formula	symmetry	case	observed	theory	remark	result
Sc$_2$Y$_2$Se$_3$S	Pm	ε$_{biax}$ = -3% in the (001) plane, all other strains zero	-	DFT (r2SCAN)	-	avg. NN distance r$_{NN}$ 2.633 Å; shortest Y–X distance (X in the first shell) 2.702 Å; distance from yttrium to the furthest atom in its first coordination sphere 2.907 Å
Bi$_4$GeSe$_7$	P-3m1	-	-	r²SCAN + spin-orbit coupling	The undoped crystal's own electrons and holes change the coefficient by 10 μV/K or more up to 10¹⁸ per cm³ at 300 K, up to 10¹⁹ at 600 K and up to 10²⁰ at 900 K, and the second set's often at heavier doping and lower temperature too. Those values, of which some even have their sign reversed, hang on the gap, and on giving electrons and holes the same relaxation time. r2SCAN usually makes a gap too narrow. HSE06 gives these bands a gap of 0.23 eV	intrinsic Seebeck coefficient along the a axis at 300 K -82 μV K⁻¹; intrinsic c-axis thermopower at 600 K 235 μV K⁻¹; intrinsic c-axis thermopower at 900 K 258 μV K⁻¹
barium indium antimonide BaIn$_2$Sb	P4mm	-	-	r²SCAN+rVV10	-	DOS at the Fermi level 0.22 per eV per atom
LaAlTe3	C2/m	at 600 K	-	r²SCAN+rVV10	-	size of cubic forces relative to harmonic forces in per cent for classical thermal motion 26; percentage share of four-phonon interactions in the scattering of heat-conducting phonons 10; 100 × κ$_C$/(κ$_P$ + κ$_C$) 20
LuFe4As2	P42/mnm	double counting: fixed, bands: r2scan, kelvin: 600	-	r²SCAN+DMFT at 600 K with a fixed double counting	-	relative DMFT spectral weight of the magnetic ions at the poorer gap edge (taken as 0 for no gap or a gap set by a wide band) 0.00 %
scandium palladium germanide ScPdGe	Pnma	-	-	DFT (r2SCAN)	-	interband imaginary permittivity ε″ at 3 eV 10; interband imaginary permittivity ε″ at 5 eV 8.6
Nb$_2$O$_5$ (100) on top of Ba$_3$V$_2$O$_8$ (0001)	-	-	-	r²SCAN+rVV10 with HSE06 band edges	-	valence band lineup (Nb$_2$O$_5$ measured from Ba$_3$V$_2$O$_8$) -0.66 eV; conduction band lineup (Nb$_2$O$_5$ measured from Ba$_3$V$_2$O$_8$) -1.90 eV
MnPd3	R-3m	-	MnPd3 (tetragonal, I4/mmm): ordered moment = 4.1 μB (for Mn, 77 K)	DFT (LDA)	-	near-Fermi-level density of states (DOS, window half-width ≈ 0.4 eV) 1.133 states/eV per atom; spin polarization ratio near the Fermi energy 19.25 %; largest on-site spin moment 3.810 μB
Pd$_3$Cu$_2$Au$_4$ intermetallic	C2/m	-	-	DFT (r2SCAN)	-	CIE L* 81; CIELAB a* 1; color parameter b* 6; colour coordinate C* (CIELAB) 6
Ti4Ta4W3	C2/m	-	-	DFT (r2SCAN)	-	shortest Ti–Ti distance 2.70 Å; nearest-neighbour Ti–W distance 2.72 Å; nearest-neighbour Ta–W distance 2.73 Å
Sr2Pd3In5	Cmc21	-	-	DFT (r2SCAN)	-	mean Bader basin volume V$_{Bader}$ of Sr 18.7 Å3; mean Bader basin volume V$_{Bader}$ of Pd 24.9 Å3; mean Bader basin volume V$_{Bader}$ of In 24.2 Å3
Si$_2$GeSn	P3m1	-	-	AM05	doubtful: the average over energy may be far from the value at the Fermi level itself, and can even change the other way	near-Fermi-level density of states (DOS, window half-width ≈ 0.2 eV) 0.121 states/eV per atom
Sr$_4$Se$_3$S	P4/mmm	Sr-site vacancy, Wyck. 1b, frac. coords. 0 0 0.5	-	r²SCAN+rVV10 with HSE06 band edges	-	full width at half maximum of the emission band at 300 K for electron capture at charge -1 0.39 eV
titanium iron platinum antimonide Ti$_2$FePtSb$_2$	I-42d	n-type carriers	-	r²SCAN + spin-orbit coupling	The undoped crystal's own electrons and holes change the coefficient by 10 μV/K or more up to 10¹⁹ per cm³ at 900 K, and the second set's often at heavier doping and lower temperature too. Those values hang on the gap, and on giving electrons and holes the same relaxation time. HSE06 gives these bands a gap of 1.55 eV	Seebeck coefficient at 600 K and a carrier concentration of 1e+18 cm⁻³ -682 μV K⁻¹; Seebeck coefficient at 600 K and a carrier concentration of 1e+19 cm⁻³ -484 μV K⁻¹; Seebeck coefficient at 600 K and a carrier concentration of 1e+20 cm⁻³ -292 μV K⁻¹; Seebeck coefficient at 600 K and a carrier concentration of 1e+21 cm⁻³ -142 μV K⁻¹
strontium gold oxide SrAuO$_2$	C2/m	-	-	DFT (r2SCAN)	-	self-trapped hole (STH) level above E$_v$ 0.48 eV; self-trapping energy of the hole polaron 0.08 eV
calcium tin arsenide Ca$_5$Sn$_2$As$_6$	Pbam	-	-	hybrid DFT (HSE06)	-	calculated E$_g$ (direct) 0.93 eV; crystallographic density D$_x$ 4.37 g/cm3; energy relative to the most stable decomposition products -14 meV per atom